First-principles data

Q: What does r2SCAN give for TiMn4Al3 (P4/mmm)?
A: The colour CIELAB (L*) is 76, the colour CIELAB (a*) is 0.00, the colour CIELAB (b*) is 4 and the colour CIELAB (C*) is 4.

Task: estimate the r2SCAN result for Mg₃Au₈ (C2/m, no. 12).
Answer: colour CIELAB (L*) 88, colour CIELAB (a*) 1, colour CIELAB (b*) 15 and colour CIELAB (C*) 15